Computed values

Task: estimate the r2SCAN result for Ba3Pd4Sn2 (space group No. 12).
Answer: unscreened free-electron (Drude) plasma energy 2.68 eV, lowest unscreened intraband plasma energy over electric-field directions 1.75 eV, lowest-energy plasmon 9.23 eV, opaque-surface solar absorptance α_sol 51 %, daylight transmittance of a 10 nm film 40 % and width of the hyperbolic region 0.00 eV

Task: estimate the r2SCAN result for SrCaZn2 (space group No. 123).
Answer: unscreened free-electron (Drude) plasma energy 5.31 eV, lowest-energy plasmon 9.46 eV, plasmonic FOM (−Re ε/Im ε) at 633 nm 0.37, opaque-surface solar absorptance α_sol 31 %, daylight transmittance of a 10 nm film 36 % and width of the hyperbolic region 0.00 eV

Task: estimate the r2SCAN result for CaTa4Se8 (space group R-3m).
Answer: unscreened free-electron (Drude) plasma energy 3.34 eV, lowest unscreened intraband plasma energy over electric-field directions 1.02 eV, lowest-energy plasmon 19.28 eV, plasmonic FOM (−Re ε/Im ε) at 633 nm 0.07 and opaque-surface solar absorptance α_sol 55 %

Q: What does r2SCAN give for MgPt7In2P2 (space group No. 139)?
A: The unscreened free-electron (Drude) plasma energy is 3.92 eV, the lowest unscreened intraband plasma energy over electric-field directions is 3.06 eV, the lowest-energy plasmon is 15.45 eV, the plasmonic FOM (−Re ε/Im ε) at 633 nm is 0.22, the opaque-surface solar absorptance α_sol is 35 % and the daylight transmittance of a 10 nm film is 20 %.